Co3RhFe2Ga2 in Fmmm was studied in DFT-PBEsol, where its volume of the conventional unit cell (Z = 4) equals 378.1 Å³. Within DFT-r2SCAN, rhombohedral Mg$_{2}$GaSbO$_{6}$ in R3, #146 is found to have a unit cell volume (hexagonal axes) of 311.1 Å³, a number of atoms in the cell of 30 and a volume per atom of 10.37 Å³. Within DFT-PBE, tetragonal Sc$_{2}$AlSi$_{2}$ in I4/mmm, #139 is found to have a volume of the unit cell (Z = 2) of 202.8 Å³ and a volume per atom of 20.28 Å³. trigonal Bi$_{2}$InSe$_{4}$I in P3m1, #156 was studied in r2SCAN+rVV10, where its conventional cell volume (8 atoms) equals 239.1 Å³. rhombohedral FrYbSe$_{2}$ in R$\bar{3}$m, #166 was studied in r2SCAN+rVV10, where its unit cell volume (hexagonal axes, 12 atoms) equals 387.5 Å³. L12 FePd$_{3}$ was studied in DFT-r2SCAN, where its conventional cell volume equals 57.52 Å³ and its number of atoms in the cell equals 4. monoclinic Ni$_{3}$Co$_{2}$ in C2/c, #15 was studied in DFT-r2SCAN, where its unit cell volume equals 211.8 Å³ and its number of atoms in the cell equals 20. Within MACE-MPA-0 (machine-learned potential), B2 CuPd is found to have a volume of the conventional unit cell of 27.63 Å³ and a number of atoms in the cell of 2. Within r2SCAN+SOC, tetragonal MgSc$_{2}$Ir in P4/mmm, #123 is found to have a cell volume of 81.81 Å³ and a number of atoms in the cell of 4. Within DFT-r2SCAN, MgCuSi in P63/mmc is found to have a unit cell volume (Z = 2) of 92.28 Å³. Within DFT-r2SCAN, beta-quartz SiO$_{2}$ is found to have a conventional cell volume of 122.9 Å³ and a number of formula units Z of 3. hexagonal PtAuMg$_{6}$ in P$\bar{6}$m2, #187 was studied in DFT-PBE, where its unit cell volume equals 149.4 Å³ and its number of atoms in the cell equals 8. Within DFT-r2SCAN, monoclinic Ta$_{2}$VMo$_{6}$ in C2/m, #12 is found to have a unit cell volume of 284.8 Å³ and a number of atoms in the cell of 18. Within DFT-r2SCAN, monoclinic AgO in P2/m, #10 is found to have a unit cell volume of 166.1 Å³, a number of formula units Z of 6 and a volume per atom of 13.84 Å³. monoclinic MgZnO$_{2}$ in P2/m, #10 was studied in DFT-r2SCAN, where its unit-cell volume equals 82.96 Å³ and its number of formula units Z equals 2. Within DFT-HSE06, NaRhF₆ in R3̄, No. 148 is found to have a unit cell volume (hexagonal axes) of 332.8 Å³, a number of formula units Z of 3 and a volume per atom of 13.87 Å³. rhombohedral Mo$_{3}$S$_{5}$Se in R3, #146 was studied in r2SCAN+rVV10, where its unit cell volume (hexagonal axes, Z = 3) equals 515.3 Å³ and its volume per atom equals 19.08 Å³. Within DFT-r2SCAN, rhombohedral La$_{12}$GaSn$_{2}$VO$_{24}$ in R$\bar{3}$, #148 is found to have a cell volume V (hexagonal axes) of 2032 Å³, a number of atoms in the cell of 120 and a volume per atom of 16.93 Å³. monoclinic SbAlN$_{2}$ in Cm, #8 was studied in DFT-PBEsol, where its cell volume equals 360.1 Å³ and its number of formula units Z equals 6. Bi8Zr3Ti5O28 in P1 was studied in r2SCANh, where its cell volume V equals 598.8 Å³ and its number of atoms in the cell equals 44. orthorhombic Ho$_{2}$S$_{3}$ in Pnma, #62 was studied in DFT-r2SCAN, where its conventional cell volume equals 423.2 Å³ and its number of atoms in the cell equals 20. orthorhombic TaV$_{2}$CN$_{2}$ in Amm2, #38 was studied in DFT-r2SCAN, where its unit cell volume (12 atoms) equals 114.9 Å³ and its volume per atom equals 9.572 Å³. orthorhombic Sb$_{4}$Se$_{3}$ in Pnma, #62 was studied in HSE06+D3, where its volume of the unit cell (28 atoms) equals 812.6 Å³. Within r2SCAN+rVV10, triclinic C$_{4}$P$_{2}$F$_{12}$ in P$\bar{1}$, #2 is found to have a unit cell volume of 231.8 Å³, a number of formula units Z of 1 and a volume per atom of 12.88 Å³. Within GFN1-xTB (tight binding), orthorhombic Zr$_{2}$SeS in Imma, #74 (remark: doubtful: it relaxed to a cell whose proportions differ from the given one's by over 8%) is found to have a unit cell volume of 334.8 Å³ and a number of atoms in the cell of 16. Within optB88-vdW, orthorhombic HfZr$_{3}$C$_{3}$N in Amm2, #38 is found to have a cell volume of 202.2 Å³, a number of formula units Z of 2 and a volume per atom of 12.64 Å³. AuMgCu2 in P4/mmm was studied in HISS, where its unit cell volume equals 59.07 Å³ and its number of atoms in the cell equals 4. Ba4Hf3O9F2 in P4/nmm was studied in r2SCAN+rVV10, where its unit cell volume (Z = 2) equals 541.8 Å³ and its volume per atom equals 15.05 Å³. trigonal Cd$_{5}$HgS$_{5}$Se in P31m, #157 was studied in DFT-PBEsol, where its conventional cell volume (Z = 1) equals 304.2 Å³. monoclinic InGaAsP in Cm, #8 was studied in PET-OMat-S (machine-learned potential), where its cell volume V equals 800.9 Å³, its number of atoms in the cell equals 32 and its volume per atom equals 25.03 Å³. Within DFT-PBEsol, rhombohedral Hf$_{2}$Ti$_{3}$Rh in R$\bar{3}$m, #166 is found to have a unit cell volume (hexagonal axes, 18 atoms) of 312.4 Å³. HgAlBSnO6 in R3 was studied in DFT-r2SCAN, where its conventional cell volume (hexagonal axes, Z = 3) equals 356.9 Å³ and its volume per atom equals 11.90 Å³.